Simulation summary

## Ba2FeV2O9 [P21/m]
r²SCAN+U results
hole effective mass along b: 1.7 mₑ
hole eff. mass (5° from a): 12 mₑ